DFT results

When Pd2CoIn (P4/mmm) is calculated with r2SCAN, the longitudinal speed of sound in a polycrystal is 4.667 km/s, the transverse speed of sound in a polycrystal is 2.365 km/s and the elastic Debye temperature is 316.8 K.

We ran PET-OMAD-S (machine-learned potential) on Ba2As (Fm-3m) and found that its longitudinal speed of sound in a polycrystal is 3.519 km/s, its transverse speed of sound in a polycrystal is 2.135 km/s and its elastic Debye temperature is 207.8 K.

We ran PBEsol on monoclinic ordered Mg0.5Zn0.25Cd0.25Te (Pm) and found that its longitudinal speed of sound in a polycrystal is 3.510 km/s, its transverse speed of sound in a polycrystal is 1.709 km/s and its elastic Debye temperature is 179.8 K.

We ran PBEsol on cubic Zn2SiSe4 (Fd-3m) and found that its longitudinal speed of sound in a polycrystal is 4.409 km/s, its transverse speed of sound in a polycrystal is 2.055 km/s and its elastic Debye temperature is 250.6 K.

When cubic InPd3 (Pm-3m) is calculated with PET-MAD-S 1.6 (machine-learned potential), the longitudinal speed of sound in a polycrystal is 4.209 km/s, the transverse speed of sound in a polycrystal is 2.045 km/s and the elastic Debye temperature is 271.5 K.

When Ba3Sr3Ir3Al2Ga (Cm) is calculated with PBEsol, the longitudinal speed of sound in a polycrystal is 2.450 km/s, the transverse speed of sound in a polycrystal is 1.140 km/s and the elastic Debye temperature is 118.5 K.

We ran r2SCAN on monoclinic AgCu2Gd3O6 (C2/m) and found that its longitudinal speed of sound in a polycrystal is 4.859 km/s, its transverse speed of sound in a polycrystal is 2.133 km/s and its elastic Debye temperature is 282.1 K.

We ran PET-OMat-S (machine-learned potential) on cubic IrMoZrHf (F-43m) and found that its longitudinal speed of sound in a polycrystal is 4.642 km/s, its transverse speed of sound in a polycrystal is 2.353 km/s and its elastic Debye temperature is 300.6 K.